Computed values

| crystal | space group | functional | result |
|---|---|---|---|
| Fe2VAl | Cmmm | DFT-r2SCAN | net magnetic moment 0.00 μB/formula unit |
| TiCrIr2B2 | P-62m | DFT-r2SCAN | magnetic moment per formula unit 0.69 μB |